Calculated properties

When the (Cd_Ga–v_Ga) defect complex in Ga1 P1 is calculated with HSE06 (remark: Cd_Ga–v_Ga can rearrange into a lower defect), the metastable (-1/-2) CTL above the VBM is 0.76 eV and the metastable (-1/-2) CTL below the CBM is 1.48 eV.

When the (S_N–F_i) defect complex in Ga1 N1 is calculated with HSE06 (remark: the host may rearrange around S_N–F_i(+2)), the metastable (+2/+1) CTL above the VBM is 0.92 eV and the metastable (+2/+1) CTL below the CBM is 2.28 eV.

We ran PBE0 on interstitial H next to interstitial O in β-Si3N4 (P63/m) and found that its metastable (+1/0) CTL above the VBM is 1.63 eV.

We ran HSE06 on Cu_i in alpha-Al2O3 (R-3c) (remark: the host may rearrange around Cu_i(-1)) and found that its metastable (0/-1) CTL above the VBM is 6.76 eV and its metastable (0/-1) CTL below the CBM is 1.34 eV.

We ran r2SCAN on the (Li_Ga–N_O) defect complex in β-Ga2O3 (C2/m) (remark: Li_Ga–N_O(+5) has rearranged away from the named sites; the host may rearrange around Li_Ga–N_O(+5); Li_Ga–N_O(+5) may not be converged) and found that its metastable (+5/+4) CTL above the VBM is 0.06 eV.

We ran r2SCAN on the (Al_Si–F_O) defect complex in hafnon (HfSiO4) and found that its metastable (0/-1) CTL above the VBM is 6.08 eV.

We ran HSE06 on the (Hf_Zr–O_i) defect complex in monoclinic ZrO2 (P2_1/c) and found that its metastable (-1/-2) CTL above the VBM is 2.04 eV and its metastable (-1/-2) CTL below the CBM is 3.17 eV.

When Ga on Mg's site next to Ti on Mg's site in MgO (Fm-3m) is calculated with HSE06, the metastable (+1/0) CTL above the VBM is 5.58 eV, the metastable (+1/0) CTL below the CBM is 0.96 eV, the metastable (0/-1) CTL above the VBM is 5.55 eV and the metastable (0/-1) CTL below the CBM is 0.99 eV.